DFT results

DFT (PBEsol) predicts that HfZrHgIn (I4/mmm) (at 15 GPa) has a density of states within about 0.2 eV of the Fermi level of 0.680 states/eV per atom.
LAK gives Pd5PbP (P4/mmm) a density of states within about 0.2 eV of the Fermi level of 0.426 states/eV per atom.
HSE06 hybrid DFT predicts that TiW2NbC2 (Pm) (on the lattice of TiTa2NbC2) has a density of states within about 0.2 eV of the Fermi level of 0.299 states/eV per atom.
BEEF-vdW gives ZrSeTe (P-3m1) a density of states within about 0.2 eV of the Fermi level of 0.270 states/eV per atom.